{"compound": "Zr2Hf2Ge3", "space_group": "C2/m", "method": "PBEsol", "volume of the unit cell [Å³]": 291.4, "number of atoms in the cell": 14}
{"compound": "Tl₂Ti₂O₅", "space_group": "C2/m, #12", "method": "HSE06", "conventional cell volume (18 atoms) [Å³]": 295.4}
{"compound": "AuI", "space_group": "P4₂/ncm, #138", "method": "PBE+D3(BJ)", "unit cell volume (8 atoms) [Å³]": 253.1, "volume per atom [Å³]": 31.64}
{"compound": "WMoN₂", "space_group": "Amm2, #38", "method": "r²SCAN", "unit cell volume [Å³]": 162.3, "number of formula units Z": 4}
{"compound": "MoMnCo₂₁B₆", "space_group": "F4̄3m, #216", "method": "PBE", "unit cell volume [Å³]": 1133, "number of atoms in the cell": 116}
{"compound": "KNaPb₂Se₃", "space_group": "P1̄, #2", "method": "r²SCAN+rVV10", "cell volume [Å³]": 434.3, "number of atoms in the cell": 14, "volume per atom [Å³]": 31.02}
{"compound": "Mg₂Au₂AlGa", "space_group": "P4̄m2, #115", "method": "r²SCAN", "unit-cell volume [Å³]": 118.8, "number of formula units Z": 1, "volume per atom [Å³]": 19.79}
{"compound": "Re₃Pt₁₂Cu", "space_group": "P4/mmm, #123", "method": "PBEsol", "volume of the conventional unit cell (Z = 1) [Å³]": 234.7}
{"compound": "K₂CrCl₄", "space_group": "Pbam, #55", "method": "PBE", "cell volume (Z = 2) [Å³]": 390.6}
{"compound": "Zr₂TiIn", "space_group": "P4/mmm, #123", "method": "r²SCAN", "conventional cell volume (4 atoms) [Å³]": 84.80, "volume per atom [Å³]": 21.20}
{"compound": "BiScO3", "space_group": "Pnma", "method": "SevenNet-l3i5 (machine-learned potential)", "volume of the unit cell (20 atoms) [Å³]": 267.0}
{"compound": "Ba₃O(CO₄)", "space_group": "C2/m, #12", "method": "r²SCAN", "unit cell volume (36 atoms) [Å³]": 564.1}
{"compound": "KSeO₄", "space_group": "P1̄, #2", "method": "r²SCAN", "volume of the conventional unit cell [Å³]": 204.3, "number of formula units Z": 2, "volume per atom [Å³]": 17.02}
{"compound": "Ca4TiSiO8", "space_group": "Cmmm", "method": "rigid-ion Morse (force field)", "volume of the unit cell [Å³]": 326.9, "number of atoms in the cell": 28}
{"compound": "PdPtSe₃", "space_group": "P2/c, #13", "method": "r²SCAN+rVV10", "volume of the unit cell (10 atoms) [Å³]": 234.7, "volume per atom [Å³]": 23.47}
{"compound": "NaSb", "space_group": "P2₁/c, #14", "method": "r²SCAN", "unit cell volume (Z = 8) [Å³]": 477.2, "volume per atom [Å³]": 29.83}